B2CS (space group I-42d)
functional: DFT-r2SCAN
cell volume: 141.1 Å³
number of formula units Z: 4
volume per atom: 8.820 Å³

Ta14NbRh (space group Cmmm, orthorhombic)
functional: DFT-r2SCAN
cell volume: 566.1 Å³
number of atoms in the cell: 32

IrAgCuIn (space group Pmmm)
functional: vdW-DF-C09
cell volume (4 atoms): 62.58 Å³

LuPtCd2 (space group P4/mmm, tetragonal)
functional: DFT-PBEsol
cell volume (Z = 1): 78.66 Å³

Rb2EuTl7 (space group Cmcm, orthorhombic)
functional: PBE+U
cell volume (Z = 4): 1448 Å³
volume per atom: 36.21 Å³

LuHf2Ru3Si3 (space group Ima2, orthorhombic)
functional: r2SCAN+rVV10
cell volume (Z = 4): 565.2 Å³

SrAg3Ga2 (space group P6/mmm, hexagonal)
functional: rMS-RPBEl
cell volume (6 atoms): 126.0 Å³

Mo2TiTe6 (space group C2/m, monoclinic)
functional: r2SCAN+rVV10
cell volume (18 atoms): 476.6 Å³

LiCoF4 (space group P2_1/c, monoclinic)
functional: MACE-MPA-0 (machine-learned potential)
remark: not the ground state
cell volume (12 atoms): 140.3 Å³
volume per atom: 11.69 Å³

C3H5ClN2O (space group P2_1/c, monoclinic)
functional: r2SCAN+rVV10
cell volume (48 atoms): 484.6 Å³

ZrWTc2 (space group Fm-3m, cubic)
functional: DFT-r2SCAN
cell volume: 258.4 Å³
number of formula units Z: 4

K3TaNb2O9 (space group Amm2)
functional: MACE-MPA-0+D3(BJ) (machine-learned potential)
cell volume (Z = 2): 395.3 Å³

Hf3Ti2In (space group Cmmm, orthorhombic)
functional: DFT (LDA)
cell volume (12 atoms): 228.1 Å³

Fe3RhAs4 (space group Pm)
functional: DFT-r2SCAN
cell volume: 117.5 Å³
number of atoms in the cell: 8

AuTaN2 (space group R-3m)
functional: DFT-PBE
cell volume (hexagonal axes): 162.9 Å³
number of atoms in the cell: 12
volume per atom: 13.57 Å³

BaLaFeO4 (space group I4mm, tetragonal)
functional: DFT-r2SCAN
cell volume (14 atoms): 206.5 Å³

half-Heusler ZrNiSn (space group F-43m)
functional: DFT (LDA)
cell volume: 216.7 Å³
number of atoms in the cell: 12

Li2MgF4 (space group Cmmm, orthorhombic)
functional: DFT-r2SCAN
cell volume (Z = 2): 141.3 Å³

YLu2TaO7 (space group Cmcm, orthorhombic)
functional: SevenNet-0 (machine-learned potential)
cell volume (Z = 4): 569.4 Å³

Y2SCl4 (space group C2/c, monoclinic)
functional: DFT-r2SCAN
cell volume (28 atoms): 653.8 Å³
volume per atom: 23.35 Å³

Nb6WFe (space group I4/mmm)
functional: DFT-r2SCAN
cell volume: 271.4 Å³
number of atoms in the cell: 16
volume per atom: 16.96 Å³

InSbTe3 (space group Pnma, orthorhombic)
functional: r2SCAN+rVV10
cell volume: 697.4 Å³
number of formula units Z: 4
volume per atom: 34.87 Å³

Sc3Zr3Ni2H (space group Cm, monoclinic)
functional: DFT-r2SCAN
cell volume (18 atoms): 325.6 Å³

Ta5Fe4Ru (space group P4/mmm, tetragonal)
functional: DFT-r2SCAN
cell volume: 146.7 Å³
number of formula units Z: 1